Computed values

Formula & Symmetry & Functional & ω$_{upper}$/ω$_{lower}$ of the lowest-lying phonon gap (r2SCAN+U, 1 if none) & Zero-point energy (r2SCAN+U) [meV/atom] & Vibrational entropy at 298 K (r2SCAN+U) [J/(mol K)] & Phonon heat capacity at 298 K in the harmonic approximation (r2SCAN+U) [J/(mol K)] & r2SCAN+U lattice heat capacity per unit volume at 298 K in the harmonic approximation [MJ/(m³·K)] \\
\hline
MgMn2(PO4)2 & P21/c & harmonic phonons (r2SCAN+U, with PBEsol+U's Born charges) & 1.02 & 86.4 & 216 & 218 & 2.344 \\